First-principles data

According to DFT-r2SCAN, CrFeAl2 (Fm-3m, no. 225) has an unscreened Drude plasma energy of 4.57 eV, a position of the lowest plasmon resonance of 19.30 eV, a solar absorptance of an opaque sample of 53 %, a T_lum (film thickness 10 nm) of 32 % and an average interband ε₂ between 800 and 2500 nm of 13. At the r2SCAN+rVV10 level, BaSiO3(001) [P212121] covered by NiF2(101) [P42/mnm] shows a W_sep of 1.07 J m⁻², a minimum interfacial distance of 2.05 Å and an interface dipole Δ of 2.44 eV. At the DFT-r2SCAN level, SrYBO4 (P21/m, no. 11) shows a V_zz at the Sr nucleus of 4.39 ×10²¹ V/m², a (V_xx − V_yy)/V_zz at the Sr site of 0.76, a Sr NQCC (absolute value) of 32.4 MHz, a highest Sr NQR frequency of 5.13 MHz, a V_zz at the Y nucleus of 7.87 ×10²¹ V/m² and a (V_xx − V_yy)/V_zz at the Y site of 0.88. According to DFT (LDA), PtAlSi (F-43m, no. 216) has an average volume per atom of 16 A^3/atom. Measurements on NbBr5 (phase not stated) find a band gap of 2.0 eV. At the DFT-HSE06 level, niobium pentabromide (NbBr5) (P-1, no. 2) shows a calculated VBM–CBM gap of 2.4 eV. According to r2SCAN+U ΔSCF, scaled to measurement, monocalcium aluminate (CaAl2O4) (P21/m, no. 11) has an estimated lowest 4f→5d absorption energy of Ce³⁺ of 3.23 eV. According to DFT-r2SCAN, a neutral N vacancy in YZr3N4 (C2/m) (N-rich) has a formation energy E_f of 3.9 eV. According to r2SCAN+rVV10, Na2ZrSb2Se6 (C2/m, no. 12) has a calculated VBM–CBM gap of 1.2 eV. According to DFT-PBEsol, a (110)-oriented Ba2Zn surface (I4/mmm, no. 139) (11.5 Å film) has an electronic density of states near the Fermi level (within about 0.2 eV) of 1.087 states/eV per atom. At the r2SCAN0 level, MgCd2Zn2Te5 (R3m, no. 160) shows a calculated VBM–CBM gap of 2.8 eV. At the SCAN+rVV10 level, LuIn2 (P6/mmm, no. 191) shows an average volume per atom of 23 A^3/atom. According to DFT-r2SCAN, RhIrP (F-43m, no. 216) has an unscreened Drude plasma energy of 7.40 eV, a position of the lowest plasmon resonance of 22.04 eV, a solar absorptance of an opaque sample of 38 %, a T_lum (film thickness 10 nm) of 29 % and an average interband ε₂ between 800 and 2500 nm of 12. At the r2SCAN+rVV10 level, SiCl4 (P21/c) shows an elastic tensor component C44 of 5.7 GPa, an elastic tensor component C55 of 5.0 GPa, an elastic tensor component C66 of 5.4 GPa, an elastic tensor component C15 of 1.4 GPa, an elastic tensor component C25 of -1.0 GPa and an elastic tensor component C35 of 0.5 GPa. At the r2SCAN+rVV10 level, CsKZrCl6 (P-31c, no. 163) shows a calculated lowest direct bandgap of 4.28 eV. According to DFT-r2SCAN, AgI3 (R-3m, no. 166) (at 4.5 GPa) has a cell parameter a of 4.155 Å, a cell parameter along the c axis of 27.15 Å, a theoretical density of 5.996 g/cc, an average distance from each atom to its closest neighbor of 2.888 Å, a shortest I nearest-neighbour distance of 2.881 Å and a maximum first-shell bond length around iodine of 2.909 Å. At the DFT-r2SCAN level, Ta2CrFe (Fm-3m) shows an average volume per atom of 14 A^3/atom. According to DFT-r2SCAN, AuSnAs (P3m1, no. 156) has an average volume per atom of 22 A^3/atom. According to r2SCAN+rVV10, Sr6Ge2ON (P21/c, no. 14) has a ΔE_f of -1.2 eV atom⁻¹. At the the study of a defect (r2SCAN, against HSE06's band edges) level, a substitutional niobium impurity at the germanium site in stannite copper zinc germanium sulfide shows an E_form (mid-gap Fermi level, growth conditions favoring the defect) of 1.45 eV. At the r2SCAN+U shifted to the HSE06 gap level, CrV2O6 (Pc) shows a static index of refraction (electronic only) of 2.79, a high-frequency dielectric constant of 7.76, a real refractive index (589 nm) of 3.60, an optical anisotropy Δn in the long-wavelength limit of 0.303, a birefringence value (Δn) at λ = 589 nm of 0.842 and a threshold energy for direct absorption of 1 per micrometer of 2.04 eV. Measurements on TiS2 (P-3m1) find a Debye temperature of 234 K (powder, calorimetric, from T^3 term, counting one atom per formula unit, low-temperature heat capacity). At the r2SCAN+rVV10 level, titanium disulfide (TiS2) (R-3m, no. 166) shows a Pugh's ductility index (B/G) of 1.97, a P-wave velocity V_P of 4.65 km s⁻¹, a speed of sound (transverse waves) of 2.56 km s⁻¹, a Debye velocity of 2.85 km s⁻¹, a T_D of 313 K and a lower limit of lattice thermal conductivity of 0.74 W m⁻¹ K⁻¹. According to DFT-r2SCAN, MgRhB (P6222) has an ε_2 at 3 eV excluding the intraband (Drude) term of 13 and an ε_2 at 5 eV excluding the intraband (Drude) term of 9.2. At the DFT-r2SCAN level, GaZr4N3 (P63/mmc, no. 194) shows an elastic tensor component C11 of 352 GPa, an elastic tensor component C12 of 121 GPa, an elastic tensor component C13 of 122 GPa, an elastic tensor component C33 of 313 GPa and an elastic tensor component C44 of 136 GPa. At the DFT (LDA) level, Bi2VSbO8 (I-4, no. 82) (1 + 1 superlattice) (remark: doubtful: it includes the strain energy of another functional's geometry) shows a ΔE_f of -1.9 eV atom⁻¹.